Computed values

With r2SCAN, we obtain for AgScCr2O8 (space group I-4m2) (at 300 K) a κ_L,a of 1.7 W/(m·K), a κ_L along b of 1.7 W/(m·K) and a κ_L,c of 1.6 W/(m·K). With r2SCAN+rVV10, we obtain for monoclinic AlSbSe₄ (space group C2/m) (at T = 300 K) (remark: metallic, and in good metals electrons carry most of the heat; the lattice part leaves out scattering by electrons, so may be too high) a κ_L,a of 1.4 W/(m·K), a κ_L along b of 9.8 W/(m·K) and a κ_L,c of 8.5 W/(m·K). With r2SCAN+rVV10, we obtain for Cu3(TeO3)2Br2 (space group C2/m) (at 300 K) a κ_L,a of 1.7 W/(m·K), a κ_L along b of 3.6 W/(m·K) and a κ_L,c of 0.78 W/(m·K). Calculations on CuCrZrS4 (space group Cm) (at 300 K) with r2SCAN yield a κ_L,a of 2.3 W/(m·K), a κ_L along b of 4.6 W/(m·K) and a κ_L,c of 3.1 W/(m·K). Calculations on monoclinic B₄CuO₁₀Y₂ (space group P2₁/c) (at T = 600 K) with r2SCAN yield a κ_L,a of 4.0 W/(m·K), a κ_L along b of 4.2 W/(m·K) and a κ_L,c of 5.5 W/(m·K). Calculations on Ba2Ag2SbP (space group P-6m2) (at 300 K) with r2SCAN+rVV10 (remark: These force constants put the top of the spectrum at 240 cm⁻¹, where frozen waves give 228, so the fit is doubtful) yield a lattice component of thermal conductivity (κ_l) of 1.9 W/(m·K), a κ_L (isotopically pure) of 1.9 W/(m·K), a lattice thermal conductivity κ_L for 100 nm grains of 1.5 W/(m·K), a lattice thermal diffusivity α_L of 1.3 mm²/s, a volumetric heat capacity at constant volume of 1.41 MJ/(m³ K) and a C_v-weighted anharmonic phonon linewidth as % of frequency of 2.2. Calculations on rhombohedral Al₂O₇Sb₂Sr (space group R32) (at T = 600 K) with r2SCAN yield a lattice component of thermal conductivity (κ_l) of 2.0 W/(m·K), a κ_L (isotopically pure) of 2.0 W/(m·K), a lattice thermal conductivity κ_L for 100 nm grains of 1.7 W/(m·K), a lattice thermal diffusivity α_L of 0.87 mm²/s, a volumetric heat capacity at constant volume of 2.34 MJ/(m³ K) and a C_v-weighted anharmonic phonon linewidth as % of frequency of 3.9. With r2SCAN, we obtain for monoclinic KO₂RbTl₂ (space group Cm) (at T = 300 K) a κ_L,a of 0.89 W/(m·K), a κ_L along b of 2.6 W/(m·K) and a κ_L,c of 1.4 W/(m·K).